First-principles data

formula  space group  theory  result
Rb₂MnI₆  Fm3̄m  PET-OMat-S (machine-learned potential)  cell volume V 1515 Å³; number of formula units Z 4; volume per atom 42.07 Å³
La₂AgSi₃  P6̄m2  r2SCAN meta-GGA  cell volume V (6 atoms) 136.7 Å³
BiSb₃Te₆  R3m  PBE+D3(BJ)  cell volume V (hexagonal axes, 30 atoms) 959.9 Å³; volume per atom 32.00 Å³
MAX-phase V₂GaC  -  r2SCAN meta-GGA  cell volume V 94.24 Å³; number of formula units Z 2
TlMnFeS3  Ama2  r2SCAN meta-GGA  cell volume V (Z = 4) 572.2 Å³
BeHg₂Se₃  Cmc2₁  MACE-MPA-0+D3(BJ) (machine-learned potential)  cell volume V (Z = 4) 584.6 Å³
Mn₂SiMoC₄  P3m1  HSE06 hybrid DFT  cell volume V (Z = 1) 93.30 Å³; volume per atom 11.66 Å³
Ca2Zn3Al4Sn  P-4m2  r2SCAN meta-GGA  cell volume V (10 atoms) 203.6 Å³; volume per atom 20.36 Å³